DFT results

BiSb$_3$Se$_6$ in Pm, no. 6; HSE06+D3(BJ); calculated band gap: 0.5 eV
Cu3Mg2SbO6 in C2/m; HSE06; calculated band gap: 2.5 eV
NaTlSSe in I212121; HSE06; calculated band gap: 1.8 eV
Pd3AuB in Pm-3m; r2SCAN; calculated band gap: 0.0 eV
Y3ScNi8 in R3m; r2SCAN; calculated band gap: 0.0 eV
PuNiMgO6 in C2/c; HSE06; calculated band gap: 2.3 eV
calcium manganese phosphide (CaMn$_2$P$_2$) in P$\bar{3}$m1, no. 164; HSE06; calculated band gap: 1.5 eV
calcium hafnium sulfide (Ca$_6$HfS$_8$) in Fm$\bar{3}$m, no. 225; HSE06; calculated band gap: 3.3 eV